First-principles data

With DFT (PBEsol), we obtain for Ca2NCl (R-3m) a lowest optical phonon frequency at Γ (imaginary shown as negative) of 130.0 1/cm, a directionally averaged linear coefficient of thermal expansion (CTE) at 300 K of 15.71 ×10⁻⁶ K⁻¹, a basal-plane linear expansion coefficient α⊥ at 300 K of 14.15 ×10⁻⁶ K⁻¹, an αc at 300 K of 18.82 ×10⁻⁶ K⁻¹, a Grüneisen parameter at 300 K of 1.515 and an isobaric heat capacity at 300 K of 90.44 J/(mol K).

Calculations on rock-salt ScAs (Fm-3m) (external pressure of 10 GPa) with PET-OMAD-S (machine-learned potential) yield a directionally averaged linear coefficient of thermal expansion (CTE) at 300 K of 8.700 ×10⁻⁶ K⁻¹, a Grüneisen parameter at 300 K of 1.601, an isobaric heat capacity at 300 K of 45.80 J/(mol K) and a third-law entropy at 298.15 K of 53.48 J/(mol K).